Mg2HgZnSe4 [I-42m, tetragonal], (110) facet
functional: r²SCAN+rVV10
remark: from the mean of two faces 0.4 eV apart
surface χ (semilocal DFT): 4.56 eV
surface semi-local DFT ionization potential (IP): 6.18 eV

BaSrPdMg [R3m]
functional: PET-OMat-S (machine-learned potential)
lowest zone-center optical phonon frequency (negative if imaginary): 58.04 1/cm

TbB [Cmcm, orthorhombic]
functional: r²SCAN+rVV10
energy per unit area required to peel a layer from the bulk: 111.2 meV/Å²

Ca2Pd6BiSb [C2/m]
functional: DFT-r2SCAN
modulus of the bismuth nuclear quadrupole coupling e²Qq/h: 359 MHz
frequency of the uppermost Bi NQR line: 58.8 MHz
main component Vzz of the EFG tensor at Sb: 12.9 ×10²¹ V/m²
EFG asymmetry parameter η at the Sb site: 0.01
modulus of the antimony nuclear quadrupole coupling e²Qq/h: 169 MHz
frequency of the uppermost Sb NQR line: 50.8 MHz

Hg3S2Se [R3m, rhombohedral]
functional: PET-OMat-S (machine-learned potential)
volume per atom: 28.2 Å³/atom

RbTmP4O12 [P2_1/c, monoclinic], substitutional nitrogen impurity at the oxygen site, site multiplicity 4, Wyckoff letter e, coordinates 0.27 0.05 0.6
functional: DFT-HSE06
remark: further charges may be stable; 4f levels left out
(0/-) defect level above the top of the valence band: 2.49 eV
(0/-) defect level below the bottom of the conduction band: 5.09 eV

CuV3(PO4)6 [R3, rhombohedral]
functional: DFT-r2SCAN
ratio of bulk modulus to shear modulus: 1.40
longitudinal elastic wave velocity (vl): 6.40 km/s
transverse sound velocity: 3.87 km/s
average acoustic velocity: 4.28 km/s
TD: 551 K
theoretical minimum κL: 1.5 W/(m K)

2H-WTe2 [P63/mmc], at 600 K
functional: r²SCAN+rVV10
median free path of the heat carriers: 58 nm
median group velocity of heat-carrying phonons: 2.1 km/s
median lifetime of the phonons responsible for heat conduction: 23 ps

VWRh6 [P4/mmm, tetragonal]
functional: PET-MAD-S 1.6 (machine-learned potential)
lowest zone-center optical phonon frequency (negative if imaginary): 106.7 1/cm

ScPd2B [P6222], (10-12) surface
functional: DFT-r2SCAN
surface energy per unit area: 1.90 J/m²

Ba2CuSe3 [Immm]
functional: DFT-HSE06
density of electronic states g(E) within roughly 0.2 eV on either side of the Fermi level: 0.101 states/eV per atom
isotropic shear modulus μ (Hill approximation): 21.85 GPa
Young's modulus (Voigt–Reuss–Hill average): 55.66 GPa
Poisson's ratio νH in the Hill approximation: 0.274
aggregate compressional wave velocity VP: 3.653 km/s
S-wave velocity of the polycrystalline material: 2.039 km/s

zircon-type gadolinium vanadate, O 1s XPS peak, reference: IrO2, in space group 136
functional: DFT-r2SCAN
EB measured from E_VBM: 527.72 eV
core-level binding energy shift: -2.28 eV
initial-state BE shift: -3.57 eV
screening contribution to the core-level shift: 1.30 eV

Sn3Ge12Si [R3m, rhombohedral]
functional: HSEsol
calculated band gap: 0.00 eV

GaAlSb2 [I-42d, tetragonal]
functional: r²SCAN+rVV10
a-axis CTE at 300 K: 5.6 ppm/K
thermal expansion coefficient along the b axis at 300 K: 5.6 ppm/K
axial thermal expansivity αc at 300 K: 5.2 ppm/K

sphalerite-type cadmium selenide, (110) facet
functional: r²SCAN+rVV10
surface energy per unit area: 0.48 J/m²

amorphous Hf0.6Sc0.4O1.31N0.33–GaN interface
functional: DFT-r2SCAN
remark: a learned potential made the glass
insulator density: 7.274 g cm⁻³
ion-clamped dielectric constant of the insulator: 4.749